Simulation summary

## tetragonal NiPt<sub>3</sub> (space group I4/mmm)
r²SCAN results
mean Bader charge (Ni): 0.51 e
mean Bader charge (Pt): -0.17 e